Computed values

Formula	Symmetry	System	Method	SCPH vibrational entropy S$_{vib}$ at 300 K (r2SCAN-corrected potential) [J/(mol K)]
ZnC$_2$N$_3$	C2/m	temperature: 300	self-consistent phonons (a learned potential corrected by r2SCAN+rVV10, on DFT's structure as the potential relaxed it when warm)	126.0